Computed values

crystal & symmetry & case & theory & share of the heat-carrying phonons' scattering that is by four-phonon collisions at 300 K by the Boltzmann equation in r2SCAN+U [%] & free path beyond which half of the heat is carried at 300 K by the Boltzmann equation in r2SCAN+U [nm] \\
\hline
O5 S1 V1 & C2 & temperature: 300 & r²SCAN+U & 14.0 & 36.1 \\